Task: estimate the r2SCAN result for Ga<sub>3</sub>Ni<sub>2</sub>LiNa (R3m, #160).
Answer: unit cell volume (hexagonal axes) 320.5 Å³, number of atoms in the cell 21 and volume per atom 15.26 Å³